First-principles data

When Gd3MgO (space group Pm-3m) is calculated with r2SCAN, quasi-harmonic to first order, the average linear CTE at 300 K (r2SCAN) is 12.9 ×10⁻⁶ K⁻¹, the r²SCAN mean coefficient of linear thermal expansion (CLTE) between 300 and 1000 K is 13.85 ×10⁻⁶ K⁻¹, the Grüneisen γ (300 K, r²SCAN) is 1.47 and the (∂P/∂T)_V at 300 K (r2SCAN) is 2.50 MPa/K.